Simulation summary

| Compound | Symmetry | Method | Transparency bandwidth above the lowest plasmon energy [eV] | Energy width of the hyperbolic regime [eV] | Metric chroma (C*) | CIE 1976 lightness (L*) | CIE a* | b* value |
|---|---|---|---|---|---|---|---|---|
| rhombohedral NbCd2AgF6 | R-3, rhombohedral | r2SCAN meta-GGA | 1.69 | 3.02 | 4 | 84 | -1 | 4 |
| CaCuSi | P-6m2 | r2SCAN meta-GGA | 0.00 | 0.17 | 7 | 85 | -6 | 4 |
| BaCa3Pd | Pm-3m | r2SCAN meta-GGA | 0.00 | 0.00 | 5 | 76 | 5 | -1 |
| KCu4S3 | P4/mmm | r2SCAN meta-GGA | 0.24 | 0.00 | 7 | 51 | -7 | 2 |
| rutile-type TaO2 | - | r2SCAN meta-GGA | 0.97 | 1.77 | 0.00 | 66 | 0.00 | 0.00 |
| Cs3LiO | P63/mcm | r2SCAN meta-GGA | 0.15 | 0.00 | 31 | 40 | 15 | 28 |
| Li2C6I | R3m | r2SCAN+rVV10 | 1.34 | 2.07 | 79 | 74 | 3 | 79 |
| rhombohedral Rb3C6H2 | R-3m, rhombohedral | r2SCAN+rVV10 | 1.43 | 1.08 | 66 | 52 | 39 | 54 |
| monoclinic Y6B7F6 | C2/m, monoclinic | r2SCAN+rVV10 | 0.00 | 1.47 | 12 | 63 | -12 | -4 |
| rhombohedral ZrHCl | R-3m, rhombohedral | r2SCAN+rVV10 | 0.63 | 0.34 | 3 | 61 | 2 | -2 |
| Na5SnSb4 | P4/m | r2SCAN+rVV10 | 0.00 | 2.25 | 0.00 | 85 | 0.00 | 0.00 |